Simulation summary

When Ca2RuSi2 [C2/m, #12] is calculated with r2SCAN, the permittivity at 633 nm (ε1) is 3.1 and the permittivity at 633 nm (ε2) is 13.

When ScPtAl4 [Cmcm] is calculated with r2SCAN, the permittivity at 633 nm (ε1) is -1.2 and the permittivity at 633 nm (ε2) is 27.

When LaMgZn2Ga2 [P-3m1, #164] is calculated with r2SCAN, the permittivity at 633 nm (ε1) is 4.0 and the permittivity at 633 nm (ε2) is 28.

When Ti3AlO [Pm-3m, #221] is calculated with r2SCAN, the permittivity at 633 nm (ε1) is 9.1 and the permittivity at 633 nm (ε2) is 22.

We ran r2SCAN on PdRuO4 [Cmmm, #65] and found that its permittivity at 633 nm (ε1) is 10 and its permittivity at 633 nm (ε2) is 12.

We ran r2SCAN on BiRhTiO6 [P312, #149] and found that its permittivity at 633 nm (ε1) is 4.4 and its permittivity at 633 nm (ε2) is 1.4.

When LaPdAu4 [P-6m2, #187] is calculated with r2SCAN, the permittivity at 633 nm (ε1) is -2.4 and the permittivity at 633 nm (ε2) is 13.

We ran r2SCAN on Hf3PdCu2Al3 [P-62m] and found that its permittivity at 633 nm (ε1) is 2.6 and its permittivity at 633 nm (ε2) is 20.